| Formula | Space group | Functional | Volume [Å^3/atom] |
|---|---|---|---|
| Ti3N4 | No. 221 | DFT-r2SCAN | 10 |